Computed values

YAuAgAl intermetallic [F-43m] by PBEsol => lowest q = 0 optical phonon frequency ν_opt (minus sign if imaginary) 77.90 1/cm